crystal & symmetry & functional & result \\
\hline
Mg31 O32 Zn1 & Pm-3m, No. 221 & r²SCAN & E above hull 3 meV atom⁻¹; atomisation energy per atom 5.20 eV atom⁻¹; density 3.71 g cm⁻³ \\
Eu1 H1 O5 S1 & P2_1/c, No. 14 & r²SCAN & E above hull 0.0 meV atom⁻¹; atomisation energy per atom 4.77 eV atom⁻¹; density 4.92 g cm⁻³ \\
Al1 I4 Li1 O12 & P-1, No. 2 & r²SCAN+rVV10 & E above hull 0.0 meV atom⁻¹; atomisation energy per atom 3.49 eV atom⁻¹; density 4.97 g cm⁻³; formation enthalpy with spin-orbit coupling -0.955 eV atom⁻¹ \\
N5 Np1 Sr5 & C2, No. 5 & r²SCAN & E above hull 40 meV atom⁻¹; atomisation energy per atom 4.40 eV atom⁻¹; density 5.81 g cm⁻³; formation enthalpy with spin-orbit coupling -1.027 eV atom⁻¹ \\
CuSb2Xe4F20 & I-4 & r²SCAN+rVV10 & E above hull 0.0 meV atom⁻¹; atomisation energy per atom 2.65 eV atom⁻¹; density 4.24 g cm⁻³; formation enthalpy with spin-orbit coupling -1.642 eV atom⁻¹ \\
O8 P2 Rb1 W1 & P2_1/c, No. 14 & r²SCAN+U & E above hull 0.0 meV atom⁻¹; density 4.24 g cm⁻³ \\
Br7 In4 & C2/c, No. 15 & r²SCAN+rVV10 & E above hull 28 meV atom⁻¹; atomisation energy per atom 2.77 eV atom⁻¹; density 4.52 g cm⁻³ \\
Ca1 Eu1 I4 & P2/m, No. 10 & r²SCAN+rVV10 & E above hull 10 meV atom⁻¹; atomisation energy per atom 3.58 eV atom⁻¹; density 4.60 g cm⁻³; formation enthalpy with spin-orbit coupling -1.822 eV atom⁻¹ \\
Br8 Li5 Na3 & R-3m, No. 166 & r²SCAN & E above hull 17 meV atom⁻¹; atomisation energy per atom 3.11 eV atom⁻¹; density 3.39 g cm⁻³ \\
Cl4 Cs1 Mn1 & C2/m, No. 12 & r²SCAN+U+rVV10 & E above hull 91 meV atom⁻¹; density 3.08 g cm⁻³ \\
H2 Na2 O7 P2 & Fddd, No. 70 & r²SCAN & E above hull 0.0 meV atom⁻¹; atomisation energy per atom 4.69 eV atom⁻¹; density 2.58 g cm⁻³ \\
Cl4 Fe1 Na1 Rb1 & P2_1, No. 4 & r²SCAN+U+rVV10 & E above hull 63 meV atom⁻¹; density 2.70 g cm⁻³ \\